At the HSE level, BeHgMnTe3 in Imm2 (remark: not the ground state) shows a unit cell volume (12 atoms) of 357.4 Å³ and a volume per atom of 29.78 Å³.

According to r²SCAN+rVV10, NaGa(BO3)F in P-6 has a unit-cell volume (Z = 1) of 80.15 Å³.

At the r²SCAN+rVV10 level, C22H20Br2N4O6S2 in P-1 shows a unit cell volume of 589.7 Å³ and a number of formula units Z of 1.

At the r²SCAN level, PdCuSn2 in P2_1/m shows a volume of the unit cell (8 atoms) of 149.3 Å³ and a volume per atom of 18.66 Å³.

According to SevenNet-l3i5 (machine-learned potential), UAsTe in I4/mmm has a volume of the conventional unit cell of 299.3 Å³ and a number of formula units Z of 4.

At the PET-MAD-S 1.6 (machine-learned potential) level, Fr2K2OI2 in I4/mmm shows a cell volume V (14 atoms) of 605.8 Å³.

At the r²SCAN level, RhIrGa2 in Fm-3m shows a unit cell volume of 219.4 Å³, a number of atoms in the cell of 16 and a volume per atom of 13.71 Å³.

At the PET-OMat-S (machine-learned potential) level, PbSi7C5Ge3 in Pm (remark: doubtful: the cell isn't fully relaxed) shows a volume of the unit cell (16 atoms) of 241.1 Å³ and a volume per atom of 15.07 Å³.

At the GGA-PBEsol level, Ga2AlP2As in I4/mmm shows a unit cell volume of 204.6 Å³ and a number of atoms in the cell of 12.

According to r²SCAN, Te2SO7 in Pmn2_1 has a unit cell volume (20 atoms) of 312.8 Å³.

According to DFT-LDA, HfRu2Ge in P4/mmm has a unit-cell volume (Z = 1) of 57.58 Å³ and a volume per atom of 14.40 Å³.

According to SCAN, Li2CdSiTe2Se2 in C2 has a unit cell volume (Z = 2) of 428.8 Å³.